Simulation summary

r2SCAN+rVV10 predicts that TiNbTe4 (space group C2/m) has an unscreened Drude ħω_p of 3.29 eV, a smallest eigenvalue of the unscreened plasma frequency tensor of 1.64 eV, a lowest plasmon excitation energy of 17.93 eV, a solar absorptance of an opaque sample of 56 %, a luminous transmittance T_lum for a 10 nm thin film of 46 % and a spectral width of the indefinite-permittivity range of 0.00 eV.